SrCaCo2In8 in Pmm2 | DFT (PBEsol) | conventional cell volume: 265.8 Å³ | number of formula units Z: 1
β-cristobalite-type germania in I-42d | r2SCAN meta-GGA (remark: doubtful: two programs disagree under PBEsol) | volume of the conventional unit cell (Z = 4): 192.8 Å³
BaUOsO7 in Cmcm | r2SCAN+rVV10 | unit-cell volume (40 atoms): 555.2 Å³
Ni5AgCu4Sb2 in Cm | HSE06 hybrid DFT | conventional cell volume: 315.2 Å³ | number of atoms in the cell: 24 | volume per atom: 13.14 Å³